{"formula": "CuLiHBr", "sg": "P3m1, no. 156", "xc": "PET-MAD-S 1.6 (machine-learned potential)", "volume of the conventional unit cell [Å³]": 60.07, "number of atoms in the cell": 4, "volume per atom [Å³]": 15.02}
{"formula": "Sn2Ta2S7Se", "sg": "P3m1, no. 156", "xc": "r²SCAN+D3(BJ)-ATM+SOC", "unit cell volume (12 atoms) [Å³]": 261.0, "volume per atom [Å³]": 21.75}
{"formula": "Ba3GeO5", "sg": "P-43m, no. 215", "xc": "PBEsol", "conventional cell volume [Å³]": 168.8, "number of atoms in the cell": 9}
{"formula": "PtPdS2", "sg": "P42/m, no. 84", "xc": "HSE06", "unit-cell volume [Å³]": 273.6, "number of atoms in the cell": 16}
{"formula": "WGaNa3N4", "sg": "Pnna, no. 52", "xc": "PBEsol", "volume of the conventional unit cell [Å³]": 541.4, "number of atoms in the cell": 36}
{"formula": "BiZnHf", "sg": "I4/mmm, no. 139", "xc": "r²SCAN", "volume of the conventional unit cell [Å³]": 268.1, "number of formula units Z": 4}
{"formula": "CuNiCo", "sg": "I4mm, no. 107", "xc": "r²SCAN", "unit cell volume (Z = 2) [Å³]": 65.42}
{"formula": "Ga3Co2RuSc3", "sg": "P-62m, no. 189", "xc": "r²SCAN", "remark": "doubtful", "cell volume V [Å³]": 142.2, "number of atoms in the cell": 9}
{"formula": "IrMn4Ta5", "sg": "P4/mmm, no. 123", "xc": "MACE-MPA-0 (machine-learned potential)", "unit-cell volume [Å³]": 147.4, "number of formula units Z": 1, "volume per atom [Å³]": 14.74}
{"formula": "Al2AgCuSe4", "sg": "I-4, no. 82", "xc": "PBEsol", "conventional cell volume [Å³]": 362.7, "number of atoms in the cell": 16}
{"formula": "Zr3Al", "sg": "P-6m2, no. 187", "xc": "WC", "unit cell volume [Å³]": 85.33, "number of atoms in the cell": 4}
{"formula": "Sc3AsSe2", "sg": "C2/c, no. 15", "xc": "r²SCAN", "unit cell volume (Z = 4) [Å³]": 490.8}